Simulation summary

crystal  space group  case  theory  remark  result
VSnS3Se  Ima2  +2% biaxial strain in the (001) plane, other dimensions held  PET-OMat-S (machine-learned potential)  -  E(ε) − E(0) 3.267 meV/atom; direction-averaged in-plane stress σip (positive for tension) 1.070 GPa
Sc2TaNbO8 (scandium tantalum niobium oxide)  No. 30  biaxially strained by -1.2% in the (001) plane  MACE-MPA-0 (machine-learned potential)  -  E(ε) − E(0) 3.596 meV/atom; direction-averaged in-plane stress σip (positive for tension) -4.075 GPa
Nb-Pd compound Nb2Pd3  No. 71  -1.5% uniaxial strain parallel to [010]  MACE-MPA-0 (machine-learned potential)  -  E(ε) − E(0) 1.643 meV/atom; σ (uniaxial, tension positive) -2.132 GPa
Co-Cu-Ti compound Co5CuTi6  No. 65  biaxially strained by +1% in the (100) plane  EAM (force field)  -  E(ε) − E(0) 1.981 meV/atom; direction-averaged in-plane stress σip (positive for tension) 2.176 GPa
Ni-Ag-Au-In compound Ni3AgAu2In6  No. 148  biaxially strained by +4.5% in the (0001) plane  PET-MAD-S 1.6 (machine-learned potential)  -  E(ε) − E(0) 30.32 meV/atom; direction-averaged in-plane stress σip (positive for tension) 5.140 GPa
Sn7S2Se2Te3  No. 12  -3% uniaxial strain parallel to [100]  PBEsol  -  E(ε) − E(0) 8.142 meV/atom; σ (uniaxial, tension positive) -3.253 GPa
InAl2NP2  No. 44  ε_biax = +3% in the (001) plane, all other strains zero  r2SCAN  -  E(ε) − E(0) 21.91 meV/atom; direction-averaged in-plane stress σip (positive for tension) 6.113 GPa
InAlP2 (indium aluminum phosphide)  No. 156  biaxially strained by -1.5% in the (0001) plane  N12  -  E(ε) − E(0) 5.585 meV/atom; direction-averaged in-plane stress σip (positive for tension) -2.723 GPa
stannite-type Cu2ZnSiTe4  -  +3% uniaxial deformation along [110], cell otherwise fixed  PBEsol  -  E(ε) − E(0) 5.977 meV/atom; σ (uniaxial, tension positive) 2.723 GPa
SbNbO4  No. 36  biaxially strained by +1.6% in the (001) plane  PET-MAD-S 1.6+D3(BJ) (machine-learned potential)  -  E(ε) − E(0) 4.715 meV/atom; direction-averaged in-plane stress σip (positive for tension) 3.416 GPa
tetragonal barium dioxide  No. 139  sheared by +3% between the [001] and [110] axes  PBEsol  -  E(ε) − E(0) 1.403 meV/atom; shear stress τ 0.940 GPa
ZrTeSe4  No. 12  ε_biax = +3% in the (100) plane, all other strains zero  LDA  -  E(ε) − E(0) 17.66 meV/atom; direction-averaged in-plane stress σip (positive for tension) 3.460 GPa
AlN  P42/mnm  +1% biaxial strain in the (110) plane  MEAM (force field)  doubtful: it relaxed to a cell whose proportions differ from the given one's by over 8%  E(ε) − E(0) 2.545 meV/atom; direction-averaged in-plane stress σip (positive for tension) 3.722 GPa
Fe3CoN4 (iron cobalt nitride)  No. 215  biaxially strained by +1% in the (001) plane  PET-OMat-S (machine-learned potential)  -  E(ε) − E(0) 1.109 meV/atom; direction-averaged in-plane stress σip (positive for tension) 1.945 GPa
Cu8Ge (copper germanide)  No. 139  biaxially strained by -1% in the (001) plane  PET-MAD-S 1.6 (machine-learned potential)  -  E(ε) − E(0) 0.968 meV/atom; direction-averaged in-plane stress σip (positive for tension) -1.355 GPa
alpha-lithia  -  +1.6% uniaxial strain parallel to [110]  rigid-ion Morse (force field)  -  E(ε) − E(0) 0.971 meV/atom; σ (uniaxial, tension positive) 2.364 GPa
Mg2ZnCdTe4 (magnesium zinc cadmium telluride)  No. 6  biaxially strained by +2.4% in the (001) plane  SevenNet-l3i5 (machine-learned potential)  -  E(ε) − E(0) 6.319 meV/atom; direction-averaged in-plane stress σip (positive for tension) 1.233 GPa
A15 Ti3Ir  -  +1.5% uniaxial strain parallel to [110]  r2SCAN  -  E(ε) − E(0) -1.974 meV/atom; σ (uniaxial, tension positive) 0.235 GPa
w-indium(III) nitride  -  sheared by +4.5% between the [1-100] and [0001] axes  OFR2  -  E(ε) − E(0) 4.566 meV/atom; shear stress τ 2.105 GPa
cristobalite-type PNO  No. 24  -0.8% uniaxial strain parallel to [100]  PBEsol+D3(BJ)  -  E(ε) − E(0) 0.239 meV/atom; σ (uniaxial, tension positive) -0.704 GPa
ZrTi7N4  Amm2  +1.6% uniaxial strain along [100]  GFN1-xTB (tight binding)  -  E(ε) − E(0) 2.310 meV/atom; σ (uniaxial, tension positive) 3.165 GPa
In3GaP3As  No. 38  biaxially strained by +1% in the (001) plane  PBEsol  -  E(ε) − E(0) 1.411 meV/atom; direction-averaged in-plane stress σip (positive for tension) 0.907 GPa
SiSn  No. 69  biaxially strained by -0.8% in the (010) plane  GFN1-xTB (tight binding)  doubtful: it relaxed to a cell whose proportions differ from the given one's by over 8%  E(ε) − E(0) 1.051 meV/atom; direction-averaged in-plane stress σip (positive for tension) -0.599 GPa
Ba2Nb2O7 (barium niobium oxide)  No. 12  +1.5% uniaxial strain parallel to [010]  MACE-MPA-0 (machine-learned potential)  -  E(ε) − E(0) 0.536 meV/atom; σ (uniaxial, tension positive) 0.550 GPa
dicalcium stannate  No. 55  biaxially strained by +3% in the (100) plane  r2SCAN  -  E(ε) − E(0) 18.22 meV/atom; direction-averaged in-plane stress σip (positive for tension) 7.383 GPa
KCO2H  No. 63  biaxially strained by +1% in the (100) plane  PET-OMat-S (machine-learned potential)  -  E(ε) − E(0) 0.313 meV/atom; direction-averaged in-plane stress σip (positive for tension) 0.326 GPa
palmierite-type strontium orthovanadate  -  +1.5% uniaxial deformation along [1-100], cell otherwise fixed  MACE-MPA-0 (machine-learned potential)  -  E(ε) − E(0) 1.005 meV/atom; σ (uniaxial, tension positive) 1.421 GPa
Mn3Ge  Pm-3m  -3% uniaxial strain along [001]  r2SCAN  doubtful  E(ε) − E(0) 5.829 meV/atom; σ (uniaxial, tension positive) -3.904 GPa
β-beryllia  -  biaxially strained by +1.2% in the (001) plane  PBEsol  -  E(ε) − E(0) 2.324 meV/atom; direction-averaged in-plane stress σip (positive for tension) 4.819 GPa
half-Heusler TiIrAs  -  biaxially strained by -1% in the (001) plane  LDA  -  E(ε) − E(0) 2.584 meV/atom; direction-averaged in-plane stress σip (positive for tension) -2.239 GPa
FeAlSn  I4mm  +2.25% biaxial strain in the (001) plane  PBEsol  doubtful  E(ε) − E(0) 6.955 meV/atom
hexagonal gallium(III) phosphide  -  biaxially strained by +0.5% in the (11-20) plane  r2SCAN  -  E(ε) − E(0) 0.620 meV/atom; direction-averaged in-plane stress σip (positive for tension) 0.975 GPa